cubic CdF₂(110) covered by cubic ScSb(100) / r2SCAN+rVV10 with HSE06 band edges (remark: this method failed a lab check: a barrier's change between two metals on one substrate) / electron barrier: 0.277 eV / hole barrier: 4.95 eV
Li₂Cu₂TeO₆(001) slab (C2/m), outermost layer half a plane of Li, subsurface 2 O, pattern: 2 of 2 that end so, from the bulk band edges / r²SCAN / surface electron affinity: 2.7 eV
MgCd₂O₃ (Cc) / r²SCAN / mean on site force constant (Mg): 204 N/m / mean on site force constant (Cd): 148 N/m / mean on site force constant (O): 174 N/m
CsTl₂NbSe₄ (I4̄2m), on the lattice of RbTl2NbSe4 / r²SCAN / mean distance to the nearest neighbour: 2.743 Å / mean distance from the Cs site to its 14 nearest neighbours: 3.829 Å
SrCa₂Pt₂ (P4/mbm) / r²SCAN / nearest neighbours (Pt–Pt): 2.77 Å / nearest neighbours (Ca–Pt): 3.06 Å / nearest neighbours (Sr–Pt): 3.11 Å
ordered In₀.₅Ga₀.₅S₀.₇₅Te₀.₂₅ (P3m1), Te_{S}⁰ center (site 3 of 3), 32-atom cell, from the pure elements / SevenNet-0 (machine-learned potential) (remark: doubtful: it includes the strain energy of another functional's geometry) / formation energy: 0.5 eV
Ta₃W₂Mo (Cmmm) / r²SCAN / electrons per atom (filled shells, Ta 5d): 4.0 / band centre from the Fermi level (filled shells, Ta 5d): -2.09 eV / electrons per atom (filled shells, W 5d): 5.0 / band centre from the Fermi level (filled shells, W 5d): -2.03 eV / electrons per atom (filled shells, Mo 4d): 5.3 / band centre from the Fermi level (filled shells, Mo 4d): -1.95 eV
BaVO₃ (P2₁/m) / BEEF-vdW / largest spin moment on one atom: 0.976 μB
ordered Hf₀.₅Zr₀.₅S₂ (C2/m), 2D slab, 1 layer / MACE-MPA-0+D3(BJ) (machine-learned potential) / cleavage energy: 0.4 J/m2
HfTi₄Ta₃N₈ (R3̄m) / r²SCAN / states at Fermi level with spin-orbit coupling: 0.44 per eV per atom / cohesive energy with spin-orbit coupling: 6.93 eV/atom
ZnₓCd₁₋ₓSe (x = 0.375)–Hg₀.₅₆₂₅Zn₀.₁₂₅Cd₀.₁₈₇₅Mg₀.₁₂₅Se heterointerface on a (001) InP substrate / HSE06 + spin-orbit coupling / electron barrier from the first layer into the second: -0.718 eV / hole barrier from the first layer into the second: -0.257 eV / calculated first layer's gap: 1.62 eV / calculated second layer's gap: 0.643 eV
CuSn₂TeS₃ (R3̄m) / r2SCAN+rVV10 / field gradient Vzz (S): -4.87 ×10²¹ V/m² / field gradient's asymmetry (S): 0.38 / quadrupole coupling size (S): 8.17 MHz / highest NQR line (S): 4.18 MHz
Sc4GaSe2S (P2/m) / r²SCAN / shear modulus: 51.1 GPa / Young's modulus: 127 GPa / Poisson ratio: 0.25 / density: 4.57 g/cm³ / hydrostatic bulk modulus: 83.2 GPa / universal anisotropy index: 0.77
TiNbMoCo (F4̄3m) / r²SCAN / unscreened plasma energy of free electrons: 3.95 eV / least unscreened plasma energy over polarisations: 3.89 eV / lowest plasmon: 15.09 eV / sunlight absorbed by an opaque piece: 36 % / daylight through a 10 nm film: 9 % / mean interband ε2 from 800 to 2500 nm: 52
InAl₂Sb₃ (Cc), at 600 K / r2SCAN+rVV10 / lattice thermal conductivity: 6.8 W/(m K) / isotopically pure lattice thermal conductivity: 6.8 W/(m K) / lattice thermal conductivity in 100 nm grains: 2.8 W/(m K) / lattice thermal diffusivity: 5.2 mm²/s / isochoric heat capacity: 1.32 MJ/(m³ K) / heat capacity weighted anharmonic linewidth percent of frequency: 1.2
tetragonal perovskite CsSrCl₃ / r2SCAN+rVV10 / nearest neighbours (Sr–Cl): 2.84 Å / nearest neighbours (Cs–Cl): 3.52 Å
La3Se4 on β-Ga2O3(001) / r2SCAN with HSE06 band edges (remark: this method failed its lab check) / electron barrier: -0.33 eV / hole barrier: 4.52 eV
gamma-nitrogen (N) / r2SCAN+D3(BJ) / energy relative to the Immm structure: -2.45 meV/atom
C₄H₄Cl₂ (P1̄), at 4.5 GPa / PBEsol+D3 / mean electron effective mass: 0.86 m_e
CdBeTe₂ (I4̄2d), V_{Te} center, in the growth that favours it most / r2SCAN+rVV10 with HSE06 band edges (remark: further charges may be stable) / formation energy with Fermi level at valence band top (charge -4): 11.85 eV
P4mm PbTiO3(100) on F-43m DyNiSb(100) / r2SCAN+rVV10 / work of separation: 1.63 J/m² / shortest distance across: 1.83 Å / interface dipole: -0.194 eV
KRbTe (F4̄3m) / LDA / formation energy: -1.0 eV/atom
BaRh₂GaGe (I4mm) / r²SCAN / interband ε2 (3 eV): 10 / interband ε2 (5 eV): 5.2
PtOF₂ (Pca2₁), F_{O} center / r2SCAN+rVV10 with HSE06 band edges / zero phonon line (hole capture at charge 0): 1.31 eV / relaxation energy (hole capture at charge 0): 0.25 eV / mean phonon energy (hole capture at charge 0): 49 meV / emission peak if radiative (hole capture at charge 0): 1.06 eV